First-principles data

* rock-salt LaN in Fm-3m: PBE0 cell volume (Z = 4) 148.1 Å³
* germanium dioxide in #5: PBEsol cell volume V (Z = 8) 390.3 Å³, volume per atom 16.26 Å³
* Ba4SSe3 in #166: MS-PBEl unit cell volume (hexagonal axes) 876.5 Å³, number of formula units Z 3, volume per atom 36.52 Å³
* hexagonal-diamond Ge in P63/mmc: PET-OMAD-S (machine-learned potential) unit cell volume (4 atoms) 91.07 Å³, volume per atom 22.77 Å³
* LaCuS2 in P21/c: PBE volume of the unit cell 335.0 Å³, number of atoms in the cell 16
* BaMg3Te4 in Pm-3m: PBEsol volume of the unit cell 249.3 Å³, number of atoms in the cell 8, volume per atom 31.16 Å³
* MgMn4Sn in #216: SevenNet-0 (machine-learned potential) unit-cell volume (Z = 4) 328.9 Å³
* KSb3O8 in #164: HSE06 volume of the unit cell (Z = 1) 193.4 Å³